First-principles data

## RbIn₃Br₄ (Cmmm, #65)
r2SCAN+rVV10 results
⟨q_Bader⟩(Rb): 0.83 e
⟨q_Bader⟩(In): 0.72 e
⟨q_Bader⟩(Br): -0.75 e

## Nb₃AsS₃ (P6₃/m, #176)
r²SCAN results
⟨q_Bader⟩(Nb): 1.42 e
⟨q_Bader⟩(As): -1.18 e
⟨q_Bader⟩(S): -1.03 e

## Y₃RuB₇ (Cmcm, #63)
r²SCAN results
⟨q_Bader⟩(Y): 1.66 e
⟨q_Bader⟩(Ru): -0.01 e
⟨q_Bader⟩(B): -0.71 e

## NaLuPd₆O₈ (Pm-3, #200)
r²SCAN results
⟨q_Bader⟩(Na): 0.89 e
⟨q_Bader⟩(Lu): 2.21 e
⟨q_Bader⟩(Pd): 0.84 e
⟨q_Bader⟩(O): -1.02 e

## La₂MgPd₄Sb₃ (P-4m2, #115)
r²SCAN results
⟨q_Bader⟩(La): 1.58 e
⟨q_Bader⟩(Mg): 1.51 e
⟨q_Bader⟩(Pd): -0.96 e
⟨q_Bader⟩(Sb): -0.28 e

## BaMgZn2Al (I4mm)
r²SCAN results
⟨q_Bader⟩(Ba): 1.17 e
⟨q_Bader⟩(Mg): 1.15 e
⟨q_Bader⟩(Zn): -1.10 e
⟨q_Bader⟩(Al): -0.12 e

## FrP (P2₁2₁2₁, #19)
r2SCAN+rVV10 results
⟨q_Bader⟩(Fr): 0.71 e
⟨q_Bader⟩(P): -0.71 e

## CaSnSi₄O₁₀ (P4/ncc, #130)
r²SCAN results
⟨q_Bader⟩(Ca): 1.67 e
⟨q_Bader⟩(Sn): 1.49 e
⟨q_Bader⟩(Si): 3.35 e
⟨q_Bader⟩(O): -1.66 e

## Cu6Zn5Si (Cmmm)
r²SCAN results
⟨q_Bader⟩(Cu): -0.16 e
⟨q_Bader⟩(Zn): 0.20 e
⟨q_Bader⟩(Si): -0.04 e

## Cu₃Ag₂Al₈ (Cmmm, #65)
r²SCAN results
⟨q_Bader⟩(Cu): -2.04 e
⟨q_Bader⟩(Ag): -2.64 e
⟨q_Bader⟩(Al): 1.42 e

## Ba₃InSi (C2/m, #12)
r²SCAN results
⟨q_Bader⟩(Ba): 0.96 e
⟨q_Bader⟩(In): -1.60 e
⟨q_Bader⟩(Si): -1.18 e

## Y₂MgPtO₆ (P2₁/c, #14)
r²SCAN results
⟨q_Bader⟩(Y): 2.25 e
⟨q_Bader⟩(Mg): 1.75 e
⟨q_Bader⟩(Pt): 1.54 e
⟨q_Bader⟩(O): -1.30 e

## Ba2AgIn (P4/mmm)
r²SCAN results
⟨q_Bader⟩(Ba): 1.12 e
⟨q_Bader⟩(Ag): -1.05 e
⟨q_Bader⟩(In): -1.18 e

## HfCu₄ZnAl₂ (R-3m, #166)
r²SCAN results
⟨q_Bader⟩(Hf): 1.52 e
⟨q_Bader⟩(Cu): -1.09 e
⟨q_Bader⟩(Zn): 0.16 e
⟨q_Bader⟩(Al): 1.35 e

## KBaSiO₃(OH) (P2₁, #4)
r²SCAN results
⟨q_Bader⟩(K): 0.85 e
⟨q_Bader⟩(Ba): 1.64 e
⟨q_Bader⟩(H): 0.62 e
⟨q_Bader⟩(Si): 3.29 e
⟨q_Bader⟩(O): -1.60 e

## La₂Pd₃Ag₆ (P-62m, #189)
r²SCAN results
⟨q_Bader⟩(La): 1.65 e
⟨q_Bader⟩(Pd): -0.77 e
⟨q_Bader⟩(Ag): -0.16 e

## Ba₇Cr(BO₃)₆ (P-1, #2)
r2SCAN+U results
⟨q_Bader⟩(Ba): 1.63 e
⟨q_Bader⟩(Cr): 2.13 e
⟨q_Bader⟩(B): 2.39 e
⟨q_Bader⟩(O): -1.55 e

## ThRu (Cmcm, #63)
r²SCAN results
⟨q_Bader⟩(Th): 1.32 e
⟨q_Bader⟩(Ru): -1.32 e

## Sc2ZrGa2 (P4/mbm)
r²SCAN results
⟨q_Bader⟩(Sc): 1.41 e
⟨q_Bader⟩(Zr): 0.51 e
⟨q_Bader⟩(Ga): -1.67 e

## YbHfP₂ (R-3m, #166)
r²SCAN results
⟨q_Bader⟩(Yb): 1.50 e
⟨q_Bader⟩(Hf): 1.92 e
⟨q_Bader⟩(P): -1.71 e

## Rb₂PuO₄ (I4/mmm, #139)
r2SCAN+U results
⟨q_Bader⟩(Rb): 0.86 e
⟨q_Bader⟩(Pu): 2.67 e
⟨q_Bader⟩(O): -1.10 e

## Ca2AgAu (Pmc21)
r²SCAN results
⟨q_Bader⟩(Ca): 1.37 e
⟨q_Bader⟩(Ag): -1.17 e
⟨q_Bader⟩(Au): -1.57 e

## Ta₅VW₂ (I4/mmm, #139)
r²SCAN results
⟨q_Bader⟩(Ta): 0.23 e
⟨q_Bader⟩(V): 0.47 e
⟨q_Bader⟩(W): -0.81 e

## Sr₂Pt₂GaSn₃ (Cm, #8)
r²SCAN results
⟨q_Bader⟩(Sr): 1.38 e
⟨q_Bader⟩(Pt): -1.47 e
⟨q_Bader⟩(Ga): 0.13 e
⟨q_Bader⟩(Sn): 0.02 e